DFT results

yavapaiite-type BaGe(PO4)2 / G0W0 from r2SCAN / quasi-particle gap from single-shot GW 8.00 eV